{"compound": "Fe₃PtPd", "space_group": "P4mm", "method": "PBE", "volume of the unit cell (10 atoms) [Å³]": 136.0}
{"compound": "Ti₄Fe₄Co₃IrIn₄", "space_group": "P4̄3m", "method": "r2SCAN", "unit cell volume [Å³]": 222.4, "number of formula units Z": 1}
{"compound": "HfICl", "space_group": "Pnma", "method": "HSEsol", "cell volume V [Å³]": 655.4, "number of formula units Z": 8, "volume per atom [Å³]": 27.31}
{"compound": "Zn₂Si₂PSb₃", "space_group": "C2", "method": "PBEsol+D3(BJ)", "cell volume V [Å³]": 390.3, "number of formula units Z": 2}
{"compound": "ZnZr₄N₃", "space_group": "P6₃/mmc", "method": "r2SCAN", "unit cell volume [Å³]": 226.1, "number of atoms in the cell": 16}
{"compound": "Heusler ScPd2Al", "space_group": "Fm-3m", "method": "LDA", "unit cell volume (16 atoms) [Å³]": 243.1, "volume per atom [Å³]": 15.19}
{"compound": "MoS₂", "space_group": "R3̄m", "method": "rev-vdW-DF2", "cell volume (hexagonal axes, Z = 3) [Å³]": 160.9}
{"compound": "InTe", "space_group": "Fm3̄m", "method": "r2SCAN", "unit-cell volume [Å³]": 241.7, "number of atoms in the cell": 8}
{"compound": "ordered Na₀.₅Li₀.₅CdI₃", "space_group": "Cm", "method": "r2SCAN", "unit cell volume (20 atoms) [Å³]": 770.5}
{"compound": "O", "space_group": "P4₁2₁2", "method": "LDA", "unit cell volume [Å³]": 123.2, "number of atoms in the cell": 8, "volume per atom [Å³]": 15.40}
{"compound": "rutile NbO₂", "space_group": "P4₂/mnm", "method": "PBEsol", "unit cell volume [Å³]": 69.51, "number of formula units Z": 2}
{"compound": "Cs3AuPb4", "space_group": "Pmmn", "method": "HSEsol", "unit-cell volume [Å³]": 700.2, "number of formula units Z": 2, "volume per atom [Å³]": 43.76}